First-principles data

## junction between germanium and Si0.46875Ge0.4375Sn0.09375, (001) orientation, at the in-plane lattice constant of Ge
HSE06 with spin–orbit coupling results
conduction band offset (second layer relative to the first layer): -0.139 eV
valence band offset (first layer relative to the second layer): 0.212 eV
computed bandgap of the first layer: 0.716 eV
computed bandgap of the second layer: 0.788 eV

## HfY2N3 (I4/mmm)
r2SCAN results
density of electronic states at ε_F: 0.18 per eV per atom

## GaMnBr2F (P4/mmm)
r2SCAN+U results
E_above_hull: 128 meV/atom
volumetric mass density: 4.27 g/cm³

## CaNbGe (P4/nmm)
r2SCAN results
main component V_zz of the EFG tensor at Ca: -1.34 ×10²¹ V/m²
EFG asymmetry (Ca): 0.00
magnitude of e²qQ/h at the Ca site: 1.32 MHz
highest Ca NQR frequency: 0.284 MHz
main component V_zz of the EFG tensor at Nb: 1.07 ×10²¹ V/m²
EFG asymmetry (Nb): 0.00